Simulation summary

At the r²SCAN+rVV10 level, AuIn₁₅As₁₆ in I4̄3m shows a formation energy of -0.29 eV/atom.

According to r²SCAN+rVV10, Pb2Sc7N6 in P-6m2 has a formation energy of -1.85 eV/atom.

According to r2SCAN meta-GGA, IrSb in P6₃/mmc has a formation energy of -0.23 eV/atom.

According to r2SCAN meta-GGA, a chemically disordered alloy of Mg₀.₇₅Cu₀.₂₅WO₄ in P2/c has a formation energy of -2.43 eV/atom.

According to r²SCANh, TiRh3 in Pm-3m has a formation energy of -0.75 eV/atom.

At the r²SCAN+rVV10 level, CsLi₂AcBi₂ in P3̄m1 shows a formation energy of -0.85 eV/atom.

According to r2SCAN meta-GGA, LiThPt₂Ga₂ in P3̄m1 has a formation energy of -0.98 eV/atom.

According to r2SCAN meta-GGA, Sr₂GaSbO₆ in P2₁/c has a formation energy of -2.47 eV/atom.

At the GGA-PBEsol level, CsHf6Zr3N12 in P31m shows a formation energy of -1.61 eV/atom.

At the SevenNet-0+D3(BJ) (machine-learned potential) level, HgZn3Se2Te2 in P3m1 shows a formation energy of -0.41 eV/atom.

At the r²SCAN+rVV10 level, Bi₁₀Te₃ in R3̄m shows a formation energy of -0.10 eV/atom.

According to r²SCAN+rVV10, C₁₄H₉Cl₃N₂OS in P1̄ has a formation energy of -0.10 eV/atom.